Simulation summary

Compound	Symmetry	Case	Theory	Result
Cd1 Cu2 S1 Se3 Si1	Cm	+0.8% axial strain in the [100] direction	PBE0	lowest optical-branch frequency at the BZ center (negative for an imaginary mode) 51.96 cm⁻¹
GaAl6As5P2	R3m	-	PET-MAD-S 1.6 (machine-learned potential)	lowest optical-branch frequency at the BZ center (negative for an imaginary mode) 39.75 cm⁻¹; κ$_l$,avg (300 K) 42.19 W/m-K; lattice thermal conductivity perpendicular to the c axis at 300 K 48.47 W/m-K; c-axis lattice thermal conductivity at 300 K 29.63 W/m-K; direction-averaged lattice contribution to the thermal conductivity at 300 K with every element isotopically pure 42.47 W/m-K
Ba1 Si2	P6/mmm	+1% axial strain in the [11$\bar{2}$0] direction	DFT (r2SCAN)	lowest optical-branch frequency at the BZ center (negative for an imaginary mode) -86.95 cm⁻¹
Mo1 Pt4 Ta1	Pmmm	-	hybrid DFT (HSE06)	lowest optical-branch frequency at the BZ center (negative for an imaginary mode) 77.22 cm⁻¹
Al1 Ga1 O2 S2 Zn1	C2	(001) biaxial strain, ε$_∥$ = +2%, ε$_⊥$ = 0	DFT (r2SCAN)	lowest optical-branch frequency at the BZ center (negative for an imaginary mode) 101.7 cm⁻¹
In3AlP3As	Amm2	-	DFT-PBEsol	lowest optical-branch frequency at the BZ center (negative for an imaginary mode) 49.19 cm⁻¹
Ba1 Cl4 Cs2	I4/mmm	-	PBEsol+D3	lowest optical-branch frequency at the BZ center (negative for an imaginary mode) -40.39 cm⁻¹
S2 Se3 Sn3 W1	P3m1	-	r2SCAN+rVV10	lowest optical-branch frequency at the BZ center (negative for an imaginary mode) 17.38 cm⁻¹